{"formula": "CaSr5Te6", "sg": "C2/m", "case": "holes", "xc": "r2SCAN+SOC", "peak relaxation-time-normalized power factor at 300 K [×10¹⁰ W/(m K² s)]": 5.3, "peak relaxation-time-normalized power factor at 600 K [×10¹⁰ W/(m K² s)]": 14, "peak relaxation-time-normalized power factor at 900 K [×10¹⁰ W/(m K² s)]": 25}
{"formula": "Na2CdSnS4", "sg": "I-4", "case": "+1.12% shear strain between [110] and [001]", "xc": "GGA-PBEsol", "frequency of the lowest Γ-point optical mode (negative values denote imaginary frequencies) [cm^-1]": 67.38, "⟨ε∞⟩": 4.632, "n∞ (orientational average)": 2.152}
{"formula": "NbBa3P3O", "sg": "Pnma", "case": "T/K = 300", "xc": "r2SCAN+rVV10", "size of cubic forces relative to harmonic forces in per cent for classical thermal motion": 17, "four-phonon percentage of the total scattering rate of heat-carrying phonons": 5, "percentage contribution of tunneling to thermal conductivity": 5}
{"formula": "Ni4CuSb", "sg": "C2/m", "xc": "r²SCAN", "imaginary part of the interband dielectric function at 0.5 eV": 77, "imaginary part of the interband dielectric function at 0.75 eV": 49, "imaginary part of the interband dielectric function at 1 eV": 32, "imaginary part of the interband dielectric function at 1.25 eV": 24, "imaginary part of the interband dielectric function at 1.5 eV": 19, "imaginary part of the interband dielectric function at 2 eV": 13}
{"formula": "HfGa3/c-BN (001)", "xc": "r²SCAN", "interfacial energy per unit area (γ_int) [J m⁻²]": 3.62}
{"formula": "ZnFe6Ge", "sg": "P4/mmm", "case": "biaxial ε∥ = +1.6%, (001) plane", "xc": "r²SCAN", "magnetic moment per atom [μ_B/atom]": 1.9}
{"formula": "Pd5TiSc4", "sg": "P4/mmm", "xc": "r²SCAN", "cell volume per atom [Å^3/atom]": 17}
{"formula": "B6P (boron subphosphide)", "sg": "R-3m", "case": "Vac(B) defect, Wyckoff position 18h (0.1, 0.9, 0.38)", "xc": "r2SCAN with HSE06 band edges", "ε(+/2+) − Ev [eV]": 0.04, "Ec − ε(+/2+) [eV]": 3.17, "ε(0/+) − Ev [eV]": 1.11, "Ec − ε(0/+) [eV]": 2.11, "ε(-/0) − Ev [eV]": 1.90, "Ec − ε(-/0) [eV]": 1.32}
{"formula": "Ca3MnNi8", "sg": "R3m", "xc": "r²SCAN", "cell volume per atom [Å^3/atom]": 14}
{"formula": "SnGa2Ti5", "sg": "I4/mcm", "xc": "r²SCAN", "average partial charge on titanium by Bader partitioning [e]": 1.02, "average partial charge on gallium by Bader partitioning [e]": -1.58, "average partial charge on tin by Bader partitioning [e]": -1.93}
{"formula": "Cu2MgGeSe4", "sg": "I-42m", "case": "electrons", "xc": "HSE06+SOC", "peak relaxation-time-normalized power factor at 300 K [×10¹⁰ W/(m K² s)]": 3.7, "peak relaxation-time-normalized power factor at 600 K [×10¹⁰ W/(m K² s)]": 12, "peak relaxation-time-normalized power factor at 900 K [×10¹⁰ W/(m K² s)]": 22}
{"formula": "NbKSe2", "sg": "R3m", "xc": "r2SCAN+rVV10", "bulk modulus [GPa]": 67}
{"formula": "K3AgMo4O12", "sg": "Im-3m", "xc": "r²SCAN", "magnetic moment per atom [μ_B/atom]": 0.0}
{"formula": "NdRhSn", "sg": "P-62m", "xc": "r²SCAN", "σ_abs/V for a small spherical nanoparticle in water at λ = 400–700 nm [μm²/μm³]": 12, "σ_abs/V for a small spherical nanoparticle in water at λ = 700–1350 nm [μm²/μm³]": 5.8}
{"formula": "RuSe4", "sg": "C2/m", "xc": "vdW-DF2", "E_form [eV atom⁻¹]": -0.1}
{"formula": "In7Pt2Sc", "sg": "I4/mmm", "xc": "r²SCAN", "remark": "metallic, and in good metals electrons carry most of the heat", "B/G": 2.47, "vl [km/s]": 3.79, "transverse sound velocity [km/s]": 1.95, "mean acoustic wave velocity [km/s]": 2.18, "Debye temperature (ΘD) [K]": 231, "κL,min [W/mK]": 0.54}
{"formula": "Ca2RhN2", "sg": "I4/mmm", "xc": "r²SCAN", "Ca 3d projected DOS at the Fermi level (states/eV per Ca atom)": 0.20, "Rh 4d projected DOS at the Fermi level (states/eV per Rh atom)": 1.14, "N 2p projected DOS at the Fermi level (states/eV per N atom)": 0.54}
{"formula": "Zn2Cd4S3Se3", "sg": "P3m1", "xc": "CAM-B3LYP", "calculated direct gap Eg,dir [eV]": 4.314}
{"formula": "Mn(BF4)F", "sg": "C2/c", "xc": "r2SCAN+U", "average partial charge on manganese by Bader partitioning [e]": 1.69, "average partial charge on boron by Bader partitioning [e]": 2.52, "average partial charge on fluorine by Bader partitioning [e]": -0.84}
{"formula": "TiMn2CoO6", "sg": "R3", "xc": "r²SCAN", "remark": "doubtful", "me* [m0]": 2.59}
{"formula": "delafossite CuScO2", "sg": "R-3m", "xc": "GGA-PBEsol", "remark": "doubtful: two programs disagree under PBEsol", "αV/3 (300 K) [×10⁻⁶ K⁻¹]": 3.039}
{"formula": "ScK3Sb2S6", "sg": "C2/m", "xc": "r2SCAN+rVV10", "me* [m0]": 0.62}
{"formula": "Bi2OS2", "sg": "P4/nmm", "case": "-1.5% biaxial strain in the (110) plane", "xc": "rVV10", "remark": "without LO-TO splitting", "top zone-centre optical mode [cm^-1]": 453}
{"formula": "AgGaGeS4 (silver gallium germanium sulfide)", "sg": "I-4", "xc": "r²SCAN", "remark": "signs depend on the cell's orientation", "e14 coefficient [C/m²]": -0.15, "e15 coefficient [C/m²]": -0.12, "e31 coefficient [C/m²]": 0.01, "e36 coefficient [C/m²]": -0.19}